Computed values

1. BaMgPd2Ga2 [P-3m1]: r²SCAN energy above the convex hull 0.0 meV per atom, energy of cohesion 3.63 eV atom⁻¹, DOS at the Fermi level 0.51 per eV per atom, γ_band 7.26 mJ/(mol K²), volumetric mass density 6.50 g/cm³